{"compound": "MoSi2-type Hf2Cu", "method": "r2SCAN", "resistivity times mean free path along worst axis [×10⁻¹⁶ Ω m²]": 27.2}
{"compound": "ScIr2PdB", "space_group": "No. 123", "method": "r2SCAN", "resistivity times mean free path along worst axis [×10⁻¹⁶ Ω m²]": 69.8}
{"compound": "La8CoNi2Rh", "space_group": "No. 10", "method": "r2SCAN", "resistivity times mean free path along worst axis [×10⁻¹⁶ Ω m²]": 37.6, "spin polarisation of current [%]": -16}
{"compound": "Ba2AuIn3Sn4", "space_group": "P-4m2", "method": "r2SCAN", "resistivity times mean free path along worst axis [×10⁻¹⁶ Ω m²]": 120}
{"compound": "Sr2PtAuAl4", "space_group": "Amm2", "method": "r2SCAN", "resistivity times mean free path along worst axis [×10⁻¹⁶ Ω m²]": 20.6}
{"compound": "InSb3", "space_group": "No. 63", "method": "r²SCAN+rVV10", "resistivity times mean free path along worst axis [×10⁻¹⁶ Ω m²]": 29.8}
{"compound": "Sc3PtO", "space_group": "No. 63", "method": "r2SCAN", "resistivity times mean free path along worst axis [×10⁻¹⁶ Ω m²]": 39.4}
{"compound": "Mg2Pd2Pt4B", "space_group": "No. 139", "method": "r2SCAN", "resistivity times mean free path along worst axis [×10⁻¹⁶ Ω m²]": 19.9}
{"compound": "Sc5PSe5", "space_group": "No. 12", "method": "r2SCAN", "resistivity times mean free path along worst axis [×10⁻¹⁶ Ω m²]": 31.3}
{"compound": "κ-Zr9Mo4O3", "method": "r2SCAN", "resistivity times mean free path along worst axis [×10⁻¹⁶ Ω m²]": 40.5}
{"compound": "tetragonal spinel copper manganite", "method": "r²SCAN+U", "resistivity times mean free path along worst axis [×10⁻¹⁶ Ω m²]": 62.2, "spin polarisation of current [%]": 100}
{"compound": "Ag5Au5Sn2", "space_group": "No. 12", "method": "r2SCAN", "resistivity times mean free path along worst axis [×10⁻¹⁶ Ω m²]": 14.2}
{"compound": "Y3Sc7", "space_group": "No. 12", "method": "r2SCAN", "resistivity times mean free path along worst axis [×10⁻¹⁶ Ω m²]": 48.6}
{"compound": "Ba3LaB24", "space_group": "No. 123", "method": "r2SCAN", "resistivity times mean free path along worst axis [×10⁻¹⁶ Ω m²]": 120}
{"compound": "Ba2Zn2In", "space_group": "Cmmm", "method": "r2SCAN", "resistivity times mean free path along worst axis [×10⁻¹⁶ Ω m²]": 44.8}
{"compound": "Ti2Pd8Au", "space_group": "No. 12", "method": "r2SCAN", "resistivity times mean free path along worst axis [×10⁻¹⁶ Ω m²]": 17.3}